Simulation summary

Calculations on K₃InAl₄Te₈ (Cc) with r²SCAN yield a cell volume of 2285 Å³ and a number of formula units Z of 4. With PET-OMat-S (machine-learned potential), we obtain for Ga₃AlN₄ (P3m1) a volume of the unit cell of 91.76 Å³ and a number of formula units Z of 1.